Calculated properties

According to SevenNet-0 (machine-learned potential), TiNbRu4Al2 [P4/mmm] (2 + 2 superlattice) has a formation energy of -0.71 eV per atom.

According to r2SCAN, Co2NbYGe2Si2 [Immm, no. 71] has a formation energy of -0.61 eV per atom.

At the SevenNet-l3i5 (machine-learned potential) level, Ba2TeSeO6 [Pm, no. 6] shows a formation energy of -1.93 eV per atom.

According to r²SCAN+rVV10, InLiCl4 [P2/c, no. 13] has a formation energy of -1.66 eV per atom.

At the r²SCAN+rVV10 level, Ta3O7F [P2/c] shows a formation energy of -3.20 eV per atom.

At the r²SCAN+rVV10 level, CuAs [P63/mmc, no. 194] shows a formation energy of 0.04 eV per atom.

According to r²SCAN+D4, C2N2SF2 [P21/m, no. 11] has a formation energy of -0.41 eV per atom.

According to r2SCAN, YbBO3 (ytterbium borate) [R-3c, no. 167] has a formation energy of -3.12 eV per atom.